Calculated properties

Crystal; Symmetry; Theory; Result
C20H24N4O8; P-1; r2SCAN+rVV10; "hole band mass in a direction inclined at 2° to [100] 1.4 m_e; hole eff. mass (2° from c) 5.7 m_e"
Pb2CuNpS5; Cmc21; r2SCAN; "hole effective mass along the a axis 1.0 m_e; hole effective mass along c 1.3 m_e; hole effective mass along b 2.2 m_e"
CsYSeS; P-3m1; r2SCAN+rVV10; hole effective mass mh* in the (001) plane 0.59 m_e
Fe10OF19; Amm2; r2SCAN+U; hole effective mass along the a axis 9.0 m_e